Calculated properties

Compound & Space group & System & Theory & Remark & Result \\
\hline
C14H11LiO4 & P-1 & N on O's site, site 2i at 0.47 0.93 0.12 & HSE06 & - & charge-state transition level (0/-1) referenced to the VBM 2.16 eV; charge-state transition level (0/-1) under the CBM 2.28 eV \\
CuNiFe4O8 & C2/m & - & r2SCAN+U & - & magnitude of the Ni quadrupole coupling constant 9.51 MHz; highest ν_NQR(Ni) 4.76 MHz \\
(021)-oriented SrZr2O5 surface & Cmcm & - & r2SCAN & - & γ_surf 1.01 J m⁻² \\
Li2SnSe3 & Cc & - & r2SCAN+rVV10 and r2SCAN & - & Raman shift of the strongest line 187 cm⁻¹; area fraction of the most intense Raman line in per cent 30; Raman efficiency (strongest line) 1800 ×10⁻⁹ per cm per sr; Raman efficiency (total) 6000 ×10⁻⁹ per cm per sr; average ion-clamped dielectric constant 5.20 \\
2H-molybdenum disulfide & P6_3/mmc & substitutional phosphorus on the sulfur site, in the growth limit that most favours this defect & r2SCAN+rVV10 with HSE06 band edges & The perfect crystal gains by a distortion that a defect or a carrier set off in another calculation, so it is probably unstable at 0 K, and these numbers are for the undistorted form & formation energy (charge 0, Fermi level at VBM) 1.31 eV; formation energy (charge -1, Fermi level at VBM) 1.40 eV \\
LiO2Br & P4_2/ncm & - & HSE06+D3 & - & cell length a 4.841 Å; c-axis length 9.775 Å; ρ 3.446 g/cm^3; mean distance to the closest neighbouring atom 1.791 Å; shortest Li–X distance (X in the first shell) 1.975 Å; longest center-to-vertex distance in the Li coordination polyhedron 1.975 Å \\
Sr2ZnSbP & Ima2 & - & BEEF-vdW & doubtful: it includes the strain energy of another functional's geometry & enthalpy of formation -0.86 eV atom⁻¹ \\
Mg6GeO8 & Fm-3m & - & HSE06+D3 & - & computed lowest direct bandgap 6.48 eV; ρ 4.04 g/cm^3; formation energy with respect to competing phases 18 meV/atom \\
Mg4NbVAs6 & Cm & - & PBEsol & doubtful: it relaxed to a cell whose proportions differ from the given one's by over 8% & Hill-averaged shear modulus GH 11.72 GPa; VRH Young's modulus 32.78 GPa; Voigt-Reuss-Hill Poisson ratio ν_VRH 0.399; polycrystalline longitudinal sound velocity 4.051 km s⁻¹; polycrystalline transverse sound velocity 1.663 km s⁻¹; Debye temperature from elastic constants 198.3 K \\
Dy5P4S & I4/m & - & r2SCAN & - & bulk modulus K 95 GPa \\
Ag4P2S7 & C2/c & - & r2SCAN shifted to the HSE06 gap & - & nb(589 nm) 2.57; RI at 589 nm (50° from the c axis) 2.58; refractive index at 589 nm for light polarized at 34° to a 2.66 \\
Re2SbO6 & C2/c & - & HSE06 with spin–orbit coupling & - & Seebeck coefficient along the most conductive principal axis at room temperature without doping 2 μV K⁻¹; Seebeck coefficient along the most conductive principal axis at 600 K without doping 1 μV K⁻¹; Seebeck coefficient along the most conductive principal axis at 900 K without doping 3 μV K⁻¹; S (undoped, second-best conducting axis, 300 K) -11 μV K⁻¹; S (undoped, second-best conducting axis, 600 K) -16 μV K⁻¹; S (undoped, second-best conducting axis, 900 K) -15 μV K⁻¹ \\
C15 NaPt2 & Fd-3m & - & G0W0@r2SCAN & - & excited-electron lifetime at 2 eV from one-shot GW 7.1 fs; electron inelastic mean free path λ at 2 eV in the G0W0 approximation 6.2 nm; electron inelastic mean free path λ at 5 eV in the G0W0 approximation 1.76 nm; G0W0 hole lifetime at 2 eV 3.1 fs; inelastic mean free path (IMFP) of 2 eV holes from G₀W₀ 1.3 nm \\
(100)-oriented TaNb2B2 surface & P4/mbm & - & r2SCAN & - & γ_surf 3.43 J m⁻² \\
Cd2ZnSSe2 & Cmc21 & -2.4% uniaxial strain along [100] & Stillinger-Weber (force field) & - & elastic strain energy 4.247 meV/atom; uniaxial tensile stress (negative in compression) -2.407 GPa \\
Sr3Co2IrO9 & C2 & - & r2SCAN+U & - & C44 57.3 GPa; C55 43.6 GPa; C66 56.3 GPa; C15 27.9 GPa; C25 -16.7 GPa; C35 13.9 GPa \\